r2SCAN predicts that Y4NS3 [#139] has a volume of the unit cell of 314.9 Å³ and a number of formula units Z of 2.
r2SCAN gives Cu6V2S4Te3Se [#8] a unit cell volume of 703.2 Å³ and a number of atoms in the cell of 32.
PBEsol gives W2Ru [#123] a cell volume V (6 atoms) of 90.33 Å³.
SevenNet-l3i5 (machine-learned potential) gives WFe2B3 [#38] a volume of the conventional unit cell of 214.3 Å³ and a number of atoms in the cell of 24.
LDA predicts that rock-salt SnTe [#225] has a unit cell volume of 246.4 Å³, a number of formula units Z of 4 and a volume per atom of 30.80 Å³.
PET-OMAD-S+D3(BJ) (machine-learned potential) predicts that chalcopyrite CuAlS2 [I-42d] has a volume of the conventional unit cell (Z = 4) of 280.6 Å³.
PBEsol predicts that V6OsCo [#200] has a conventional cell volume of 101.6 Å³, a number of atoms in the cell of 8 and a volume per atom of 12.70 Å³.
TPSS predicts that Ga2Se2Te [#109] has a volume of the unit cell (Z = 4) of 595.8 Å³.
r2SCAN predicts that Al2Ge2O7 [C2/c] has a volume of the unit cell of 504.2 Å³, a number of formula units Z of 4 and a volume per atom of 11.46 Å³.
r2SCAN gives MgCdZn4Te6 [P3m1] a conventional cell volume (Z = 1) of 366.2 Å³.
HSE06 gives PdAuSn4 [P4/mmm] a volume of the conventional unit cell of 143.6 Å³ and a number of atoms in the cell of 6.
LDA predicts that Mg3Zn3TeS2Se3 [#157] has a unit cell volume (Z = 1) of 285.4 Å³ and a volume per atom of 23.78 Å³.
TM gives Al2O3 [#160] a cell volume (hexagonal axes) of 136.1 Å³ and a number of formula units Z of 3.
r2SCAN predicts that Co3RhPd [Cmcm] has a volume of the conventional unit cell (Z = 4) of 250.2 Å³ and a volume per atom of 12.51 Å³.
r2SCAN predicts that Ti2TaS6 [#162] has a volume of the unit cell of 182.5 Å³, a number of formula units Z of 1 and a volume per atom of 20.28 Å³.
PET-MAD-S 1.6 (machine-learned potential) predicts that ScCuS2 [P3m1] has a cell volume of 72.69 Å³ and a number of atoms in the cell of 4.
r2SCAN0 gives livingstonite HgSb4S8 a unit-cell volume of 2738 Å³ and a number of atoms in the cell of 104.
r2SCAN0 gives Li11Mg2Ga5Al6O24 [#12] a conventional cell volume (96 atoms) of 793.9 Å³ and a volume per atom of 8.270 Å³.
r2SCAN gives Sr4Sn11MoO16 [#1] a unit cell volume of 595.5 Å³, a number of atoms in the cell of 32 and a volume per atom of 18.61 Å³.
PET-OMAD-S+D3(BJ) (machine-learned potential) predicts that ScSb5Se6Te3 [#8] has a unit-cell volume of 778.2 Å³, a number of formula units Z of 2 and a volume per atom of 25.94 Å³.
r2SCAN+rVV10 predicts that Pb3Bi2Se6 [R-3m] has a volume of the conventional unit cell (hexagonal axes) of 955.3 Å³ and a number of formula units Z of 3.
r2SCAN gives Eu2Au3Al4Si2 [Cmmm] a unit cell volume (22 atoms) of 438.7 Å³.
r2SCAN+rVV10 gives AgMg2InTe4 [I-42m] a volume of the conventional unit cell of 537.8 Å³, a number of formula units Z of 2 and a volume per atom of 33.61 Å³.
PBEsol gives Ti2Rh5Co2Al5 [#99] a volume of the unit cell (Z = 1) of 182.4 Å³ and a volume per atom of 13.03 Å³.